First-principles data

At the rVV10 level, GaNCl (C2/m) shows a conventional cell volume (Z = 4) of 315.6 Å³ and a volume per atom of 26.30 Å³.

According to DFT-PBEsol, CaSn<sub>2</sub>Se<sub>3</sub> (Immm) has a conventional cell volume (Z = 2) of 315.7 Å³.

At the rev-vdW-DF2 level, BiSb7F40 (P-1) shows a conventional cell volume (Z = 1) of 715.2 Å³.

According to DFT-r2SCAN, La<sub>6</sub>InGe<sub>2</sub> (P-62m) has a conventional cell volume (Z = 1) of 278.8 Å³.